Calculated properties

monoclinic TaNbAs<sub>2</sub>P<sub>2</sub> (Cm)
functional: PBEsol
cell volume V: 399.7 Å³
number of atoms in the cell: 24

RbLiTaNbO6 (R3m)
functional: PBEsol
cell volume V (hexagonal axes): 384.6 Å³
number of formula units Z: 3
volume per atom: 12.82 Å³

orthorhombic YAgSSe (Cmm2)
functional: PBEsol
cell volume V (Z = 4): 354.7 Å³
volume per atom: 22.17 Å³

Sr(SeH)Br (C2/m)
functional: r²SCAN+rVV10
cell volume V (Z = 4): 466.7 Å³

orthorhombic CS<sub>2</sub> (Pbcn)
functional: HSE06+D3
cell volume V: 364.0 Å³
number of formula units Z: 4

tetragonal Y<sub>2</sub>PtZn (P4/mmm)
functional: PBE
cell volume V: 88.77 Å³
number of formula units Z: 1
volume per atom: 22.19 Å³

Ga2AlP3 (Imm2)
functional: SevenNet-0 (machine-learned potential)
cell volume V (12 atoms): 250.6 Å³
volume per atom: 20.88 Å³

orthorhombic K<sub>3</sub>Cu<sub>2</sub>O<sub>5</sub> (Cmmm)
functional: r²SCAN+U
cell volume V: 365.2 Å³
number of atoms in the cell: 20

La2Nb2SiO9 (C2/m)
functional: SevenNet-0 (machine-learned potential)
cell volume V: 749.5 Å³
number of formula units Z: 4

tetragonal MgInN (P4/nmm)
functional: LDA
cell volume V (6 atoms): 91.81 Å³
volume per atom: 15.30 Å³

orthorhombic CdIn<sub>2</sub>GeSb<sub>2</sub>As<sub>2</sub> (Fmm2)
functional: PBEsol
cell volume V: 947.4 Å³
number of atoms in the cell: 32

orthorhombic Ti<sub>7</sub>S<sub>8</sub> (Amm2)
functional: PBEsol
cell volume V (30 atoms): 443.7 Å³

A-type Eu2O3 (P-3m1)
functional: r2SCAN
cell volume V: 71.78 Å³
number of formula units Z: 1

trigonal Hf<sub>3</sub>PtZn<sub>2</sub> (P-3m1)
functional: r²SCAN+D3(BJ)-ATM
cell volume V (6 atoms): 106.5 Å³

rhombohedral CdSiBr<sub>6</sub> (R-3)
functional: PET-MAD-S 1.6+D3(BJ) (machine-learned potential)
cell volume V (hexagonal axes, Z = 3): 632.4 Å³
volume per atom: 26.35 Å³

orthorhombic LaNiZn (Pnma)
functional: PBE
cell volume V: 239.5 Å³
number of atoms in the cell: 12
volume per atom: 19.96 Å³

rhombohedral YTaMoW<sub>3</sub> (R3m)
functional: PBEsol
cell volume V (hexagonal axes, Z = 3): 325.6 Å³

KSr2SbS4 (Cm)
functional: r²SCAN+rVV10
cell volume V (Z = 2): 445.4 Å³

h-W<sub>2</sub>N<sub>3</sub>
functional: rev-vdW-DF2
cell volume V (Z = 2): 112.6 Å³

orthorhombic BaAg<sub>2</sub>AuIn (Imm2)
functional: r2SCAN
cell volume V (Z = 2): 254.4 Å³

rhombohedral HfZrCN (R3m)
functional: PBEsol
cell volume V (hexagonal axes, Z = 3): 144.5 Å³

InGa7Ti8F48 (P-1)
functional: r²SCAN+U
cell volume V: 812.8 Å³
number of formula units Z: 1
volume per atom: 12.70 Å³

AgCd3 (P63/mmc)
functional: r2SCAN
cell volume V: 158.6 Å³
number of atoms in the cell: 8

MgCd2AsClI2 (No. 6)
functional: MACE-MPA-0 (machine-learned potential)
cell volume V: 253.9 Å³
number of atoms in the cell: 7
volume per atom: 36.27 Å³

monoclinic InCdAs<sub>2</sub> (P2/m)
functional: r2SCAN
cell volume V: 96.81 Å³
number of atoms in the cell: 4

Ce3ZrO8 (C2/c)
functional: PBEsol
cell volume V: 607.0 Å³
number of formula units Z: 4

tetragonal BaPb<sub>3</sub>Al<sub>2</sub>Nb<sub>2</sub>O<sub>12</sub> (I4mm)
functional: PBE
cell volume V (40 atoms): 514.7 Å³

tetragonal CaPt<sub>3</sub>P (I4mm)
functional: MACE-MPA-0 (machine-learned potential)
cell volume V (10 atoms): 178.3 Å³

zinc-blende AlP
functional: PBEsol
cell volume V (8 atoms): 163.6 Å³

rhombohedral CoNiZr<sub>2</sub>O<sub>6</sub> (R3)
functional: rigid-ion Morse (force field)
cell volume V (hexagonal axes, 30 atoms): 356.1 Å³

trigonal Ta<sub>2</sub>Ti<sub>3</sub>CN<sub>4</sub> (P3m1)
functional: PBEsol
cell volume V: 101.9 Å³
number of formula units Z: 1

Sn3PbSeS3 (Imma)
functional: PBEsol
cell volume V (32 atoms): 795.1 Å³